First-principles data

TiW8 (I4/mmm) / r2SCAN meta-GGA / W–W nearest-neighbor distance: 2.71 Å / distance between the nearest titanium and tungsten atoms: 2.76 Å
InGa$_3$Sn$_3$ (P6$_3$/m) / r2SCAN meta-GGA / spectral reflectance R(λ) at 450 nm: 90 % / spectral reflectance R(λ) at 550 nm: 90 % / spectral reflectance R(λ) at 633 nm: 90 % / spectral reflectance R(λ) at 650 nm: 90 %
RbReF$_6$ (R-3m) / r2SCAN meta-GGA / n-type DOS effective mass: 4.3 mₑ / 300 K effective density of conduction-band states N$_C$: 2.2e+20 per cm³ / CB1–CB2 separation within the CBM spin channel: 4.56 eV / E$_{CBM}$(opposite spin) − E$_{CBM}$: 0.82 eV / hole effective mass m$_p$*: 26 mₑ / m$_h$* (DOS): 11 mₑ
Pt$_4$NiAg (P4/mmm), (101) surface, 8.0 Å thin film / PBEsol+DMFT / maximum long-time d-shell magnetic moment in the paramagnetic phase: 0.713 Bohr magnetons / largest unscreened (instantaneous) d-shell local moment: 1.078 Bohr magnetons